Calculated properties

hybrid DFT (HSE06) run on M'-LuTaO4 [P2/c, No. 13], Ta-on-Lu antisite (Ta_Lu) finished: transition level above valence band (-1/-2) = 5.28 eV, transition level below conduction band (-1/-2) = 0.47 eV, transition level above valence band (-2/-3) = 5.66 eV, transition level below conduction band (-2/-3) = 0.10 eV
r²SCAN+rVV10 run on Nb2S [P4/nmm, No. 129] finished: states at the Fermi level = 0.68 per eV per atom
hybrid DFT (HSE06) run on stannite Ag2CdSnS4, Bi substituting for S (Bi_S), site fraction 1/16 (remark: doubtful) finished: net spin moment of the cell = 0.000 μB, largest spin moment on one atom = 0.000 μB
r²SCAN0 run on RbAsCl3F [P1, No. 1], ε_biax = -4.5% in the (001) plane finished: theoretical smallest direct gap = 5.830 eV
r²SCAN+rVV10 run on BaAgMgCl6 [C2, No. 5] finished: energy above hull = 66 meV/atom, cohesive energy = 3.55 eV/atom, density = 3.23 g/cm³
r²SCAN with HSE06 band edges run on rutile SnO2 [P42/mnm], Sn vacancy finished: unpaired electrons (charge +3) = 1, unpaired electrons (charge +1) = 1, unpaired electrons (charge 0) = 0.00, unpaired electrons (charge -3) = 1, unpaired electrons (charge -4) = 0.00
r²SCAN with HSE06 band edges run on BaNb2O6 [Pbam], interstitial O finished: transition level above valence band (+2/0) = 1.22 eV, transition level below conduction band (+2/0) = 2.86 eV, transition level above valence band (0/-2) = 2.05 eV, transition level below conduction band (0/-2) = 2.03 eV
DFT (r2SCAN) run on HoNi2B2C [I4/mmm] finished: bulk modulus = 199 GPa [experiment: bulk modulus = 199 GPa (298 K, compression under pressure)]
DFT (r2SCAN) run on NbS0.767N0.233 [P-6m2, No. 187], substitutionally disordered alloy finished: mixing energy = 130.5 meV/atom, interaction parameter = 1.459 eV per shared site, density = 6.86 g/cm³, volume above Vegard's law = 1.4 %
r²SCAN+U+rVV10 run on CsCaTiBr6 [C2, No. 5] finished: theoretical least direct gap = 1.72 eV
r²SCAN+rVV10 run on SbTe2 [P-3m1, No. 164], (11-20) facet (remark: perhaps lowered by a distortion) finished: surface energy = 0.29 J/m²
DFT (r2SCAN) run on ZnO [P63mc], at 300 K finished: median free path (heat carriers) = 100 nm, median speed (heat carriers) = 2.9 km/s, median lifetime (heat carriers) = 39 ps
r²SCAN+U run on BaTi2O4 [Immm, No. 71] finished: density = 5.39 g/cm³, energy above competing phases = 156 meV/atom
HSE06 + spin-orbit coupling run on W2SeS3 [P-6m2, No. 187] finished: undoped carriers of each sign (600 K) = 1.2e+15 per cm³, undoped carriers of each sign (900 K) = 8.7e+16 per cm³
HSE06 + spin-orbit coupling run on interface of Al0.6875In0.3125As with GaAs, pseudomorphic on GaAs(001) finished: electron barrier from the first layer into the second = -0.205 eV, hole barrier from the first layer into the second = -0.245 eV, theoretical first layer's gap = 1.754 eV, theoretical second layer's gap = 1.304 eV
PBEsol+D3(BJ) run on KInCl2 [R-3m, No. 166] (remark: doubtful: it relaxed to a cell whose proportions differ from the given one's by over 8%) finished: hole mass (harmonic mean over directions) = 1.645 m_e, elastic constant C11 = 13.36 GPa, elastic constant C12 = 12.38 GPa, elastic constant C13 = 19.41 GPa, elastic constant C33 = 77.16 GPa